The (201) surface of AlBa3As3 [Cmce, #64] (Ba termination above As, Ba, As, Al, Ba, As and Ba) was studied in r²SCAN+rVV10, where its Δz of surface Ba (positive away from the slab center) equals -0.24 angstrom.

Within PBEsol, Cu3Nb2Ti2 [P3m1, #156] is found to have a V/N of 14.4 Å³/atom.

ZnMg2Y [Cmcm, #63] was studied in r2SCAN, where its principal component of the electric field gradient at the yttrium site equals 4.61 ×10²¹ V/m², its EFG asymmetry parameter η at the Y site equals 0.38, its principal component of the electric field gradient at the magnesium site equals -0.65 ×10²¹ V/m², its EFG asymmetry parameter η at the Mg site equals 0.07, its Mg NQCC (absolute value) equals 3.15 MHz and its highest Mg NQR frequency equals 0.944 MHz.

AuRa4 [Pm-3m, #221] was studied in r2SCAN, where its CIE L* equals 82, its CIELAB red-green coordinate a* equals -2, its b* value equals -2 and its chroma (C*ab) equals 3.

Within PBEsol+DMFT, the (10-11) surface of FeNi6 [R-3] (12.3 Å film) is found to have a maximum long-time d-shell magnetic moment in the paramagnetic phase of 2.587 μ_B and a maximum short-time (τ = 0) d-shell moment of 2.782 μ_B.

The (211) surface of TbCu4Cd [F-43m] was studied in r2SCAN, where its specific surface energy equals 1.56 J m-2.

Within r²SCAN+rVV10 with HSE06 band edges, Ra vacancy in Ra2SrSe3 [P-3m1] is found to have a no-phonon line energy for electron trapping by the defect in charge state -1 of 1.98 eV, an E_rel (e⁻ capture at q = -1) of 0.45 eV, an average phonon energy for electron capture in charge state -1 of 13 meV, a lower bound on the electron–phonon coupling strength (Huang–Rhys S) for electron capture at defect charge -1 of 35.5, a classical ΔEb for nonradiative electron capture at charge -1 of 1.28 eV and a PL peak position for radiative electron capture by the -1 charge state of 1.53 eV.

A manganese-for-scandium substitution (Mn_Sc) in Sc3YO6 [Ia-3, #206] was studied in HSE06, where its trap level Et − Ev (1+/0) equals 1.62 eV, its trap depth Ec − Et (1+/0) equals 3.81 eV, its trap level Et − Ev (0/1-) equals 2.55 eV and its trap depth Ec − Et (0/1-) equals 2.88 eV.